Computed values

In2Pd5Rh (Pbam, orthorhombic) by r²SCAN -> unscreened plasma energy of free electrons 3.83 eV, least unscreened plasma energy over polarisations 3.57 eV, plasmonic quality −ε1/ε2 at 633 nm 0.45, sunlight absorbed by an opaque piece 34 %, daylight through a 10 nm film 21 %, width of hyperbolic range 0.00 eV
AuAg5Mg2 (Pbam, orthorhombic) by r²SCAN -> unscreened plasma energy of free electrons 7.72 eV, least unscreened plasma energy over polarisations 7.61 eV, lowest plasmon 7.28 eV, plasmonic quality −ε1/ε2 at 633 nm 4.7, sunlight absorbed by an opaque piece 14 %, daylight through a 10 nm film 48 %
AgCoSc2 (P4/mmm, tetragonal) by r²SCAN -> unscreened plasma energy of free electrons 4.38 eV, least unscreened plasma energy over polarisations 3.15 eV, lowest plasmon 12.13 eV, sunlight absorbed by an opaque piece 45 %, daylight through a 10 nm film 36 %, width of hyperbolic range 0.07 eV
AgPd3Ca4 (P4/mmm, tetragonal) by r²SCAN -> unscreened plasma energy of free electrons 4.76 eV, least unscreened plasma energy over polarisations 4.66 eV, lowest plasmon 9.59 eV, plasmonic quality −ε1/ε2 at 633 nm 1.8, sunlight absorbed by an opaque piece 30 %, daylight through a 10 nm film 51 %
Y2NiPtC (P4/mmm) by r²SCAN -> unscreened plasma energy of free electrons 4.18 eV, least unscreened plasma energy over polarisations 3.58 eV, lowest plasmon 7.36 eV, sunlight absorbed by an opaque piece 46 %, daylight through a 10 nm film 28 %, width of hyperbolic range 0.00 eV
LaCoAl (P21/c) by r²SCAN -> unscreened plasma energy of free electrons 2.19 eV, least unscreened plasma energy over polarisations 1.95 eV, lowest plasmon 13.52 eV, sunlight absorbed by an opaque piece 49 %, daylight through a 10 nm film 24 %, width of hyperbolic range 0.00 eV
Ga2MgSrSi (Imm2, orthorhombic) by r²SCAN -> unscreened plasma energy of free electrons 3.19 eV, least unscreened plasma energy over polarisations 2.67 eV, lowest plasmon 13.01 eV, sunlight absorbed by an opaque piece 46 %, daylight through a 10 nm film 19 %, width of hyperbolic range 0.00 eV
Sr4InP (P4/mmm) by r²SCAN -> unscreened plasma energy of free electrons 1.65 eV, least unscreened plasma energy over polarisations 1.51 eV, lowest plasmon 5.84 eV, sunlight absorbed by an opaque piece 68 %, daylight through a 10 nm film 50 %, width of hyperbolic range 0.00 eV